Calculated properties

According to r2SCAN+rVV10, SnCO₃ (tin(II) carbonate) in Pnma has a hole effective mass along b of 1.4 m_e, a hole effective mass along a of 1.8 m_e and a c-axis hole effective mass of 1.9 m_e.